According to r²SCAN with HSE06's opening, amorphous SiO2/predominantly crystalline HfO2 with an oxide layer of 75% lanthanum and 25% magnesium (remark: a learned potential made the glass) has a calculated slab gap of 5.062 eV.

According to r²SCAN with HSE06's opening, an a-SiO2/largely crystalline HfO2 stack with a dipole layer of AgO_x (remark: a learned potential made the glass) has a calculated slab gap of 3.003 eV.